First-principles data

Q: What does mBEEF give for tetragonal GaBSi₄P₂ (I4̄)?
A: The unit cell volume is 276.4 Å³ and the number of formula units Z is 2.

Task: estimate the hybrid DFT (HSE06) result for hexagonal Tl₂ThF₆ (P6̄2m).
Answer: conventional cell volume 162.0 Å³ and number of atoms in the cell 9

Task: estimate the vdW-DF-C09 result for hexagonal PdBi (P6₃/mmc).
Answer: unit cell volume 90.32 Å³, number of atoms in the cell 4 and volume per atom 22.58 Å³

Task: estimate the rVV10 result for InGaS3 (Cmc21).
Answer: unit-cell volume 462.3 Å³ and number of atoms in the cell 20

Q: What does r²SCAN+rVV10 give for monoclinic Ga₂Al₃O₈ (C2/m)?
A: The unit cell volume (26 atoms) is 250.9 Å³ and the volume per atom is 9.652 Å³.

Task: estimate the DFT (r2SCAN) result for rhombohedral BiRuO₃ (R3c).
Answer: unit cell volume (hexagonal axes, 30 atoms) 364.2 Å³

Q: What does hybrid DFT (HSE06) give for tetragonal Y₂Ni₅Si₂ (P4/mmm)?
A: The cell volume V is 130.7 Å³ and the number of formula units Z is 1.

Q: What does rVV10 give for RhTeBr (P3m1)?
A: The volume of the conventional unit cell (Z = 1) is 77.36 Å³ and the volume per atom is 25.79 Å³.